We ran r2SCAN+SOC on valence-band holes in Cl4OsSc4 in No. 15 (remark: The undoped crystal's own electrons and holes change the coefficient by 10 μV/K or more up to 10¹⁸ per cm³ at 600 K and up to 10²⁰ at 900 K, and the second set's often at heavier doping and lower temperature too. Those values hang on the gap, and on giving electrons and holes the same relaxation time. r2SCAN usually makes a gap too narrow. HSE06 gives these bands a gap of 1.30 eV) and found that its thermopower at 600 K for a doping level of 1e+18 cm⁻³ is 501 uV/K, its thermopower at 600 K for a doping level of 1e+19 cm⁻³ is 531 uV/K, its thermopower at 600 K for a doping level of 1e+20 cm⁻³ is 338 uV/K and its thermopower at 600 K for a doping level of 1e+21 cm⁻³ is 142 uV/K.

When non-crystalline Al19Mg60Ni21 is calculated with DFT (r2SCAN) (remark: a learned potential made the glass; not converged), the absolute Seebeck coefficient at room temperature is -6.2 uV/K.